Simulation summary

r²SCAN predicts that tetragonal magnesium cadmium zinc sulfide Mg2CdZnS4 [No. 123] has a cell volume of 144.8 Å³ and a number of atoms in the cell of 8.